r2SCAN+U gives CuHgMn2O6 (space group C2/m) a unit cell volume of 258.6 Å³ and a number of formula units Z of 2.
GGA-PBE predicts that Zn2SrAs2 (space group P4/nmm) has a unit cell volume of 220.0 Å³ and a number of atoms in the cell of 10.
r²SCAN predicts that Al5Ir2Ta (space group I4/mmm) has a unit cell volume of 237.1 Å³, a number of atoms in the cell of 16 and a volume per atom of 14.82 Å³.
GGA-PBEsol gives ThFeC (space group P42/mmc) a unit cell volume (Z = 2) of 98.28 Å³ and a volume per atom of 16.38 Å³.
r²SCAN gives Ga3Al2P4Sb (space group R3m) a unit cell volume (hexagonal axes) of 658.3 Å³, a number of formula units Z of 3 and a volume per atom of 21.94 Å³.
r2SCAN+rVV10 predicts that RhTeI (space group P3m1) has a unit cell volume of 164.9 Å³ and a number of atoms in the cell of 6.
r²SCAN gives Ti8N7 (space group C2/m) a unit cell volume of 908.1 Å³ and a number of formula units Z of 6.
PET-OMat-S (machine-learned potential) gives Ir4RhAl5 (space group P4/mmm) a unit cell volume of 136.5 Å³ and a number of atoms in the cell of 10.
PET-OMat-S (machine-learned potential) gives AuSn (space group Pnma) a unit cell volume of 181.7 Å³, a number of formula units Z of 4 and a volume per atom of 22.72 Å³.
r²SCAN predicts that LiYSb2 (space group P4/nmm) has a unit cell volume (8 atoms) of 196.9 Å³ and a volume per atom of 24.61 Å³.
r²SCAN gives Pb2CdSnSe4 (space group P2/m) a unit cell volume of 217.8 Å³, a number of atoms in the cell of 8 and a volume per atom of 27.22 Å³.
DFT-LDA gives Fe3CoPt8 (space group P2/m) (remark: not the ground state) a unit cell volume of 164.1 Å³ and a number of atoms in the cell of 12.
r²SCAN gives Ga6YLa (space group P-6m2) a unit cell volume (8 atoms) of 163.5 Å³.
r2SCAN+D3(BJ)+SOC gives ordered HfTe0.5Se0.5S4 (space group P-1) a unit cell volume of 272.9 Å³, a number of atoms in the cell of 12 and a volume per atom of 22.75 Å³.
DFT-LDA gives GaIn2As3 (space group I-4m2) a unit cell volume of 309.2 Å³ and a number of formula units Z of 2.
GGA-PBE gives HfSi5C6 (space group P3m1) a unit cell volume (12 atoms) of 136.5 Å³.
CHGNet 0.3.0 (machine-learned potential) gives Mo4W3 (space group Fmmm) a unit cell volume (28 atoms) of 449.8 Å³.
r2SCAN+rVV10 gives antiperovskite SnSr3O (space group Pm-3m) a unit cell volume (5 atoms) of 135.1 Å³ and a volume per atom of 27.02 Å³.
HSE06+D3 gives TiAgO2F (space group I212121) a unit cell volume of 226.6 Å³ and a number of atoms in the cell of 20.
GGA-PBEsol gives Ni4Mo (space group I4/m) a unit cell volume (Z = 2) of 112.1 Å³.
GGA-PBEsol gives Ag2CdGeTe3Se (space group Cm) a unit cell volume (Z = 2) of 475.6 Å³.
PET-MAD-S 1.6 (machine-learned potential) gives AlAgIBr3 (space group P1) a unit cell volume of 212.4 Å³ and a number of formula units Z of 1.
GGA-PBEsol predicts that Ba2Ag2ZnO2Se2 (space group I4/mmm) has a unit cell volume (18 atoms) of 346.8 Å³.
GGA-PBEsol predicts that CrSi2-type NbGe2 has a unit cell volume (9 atoms) of 142.6 Å³.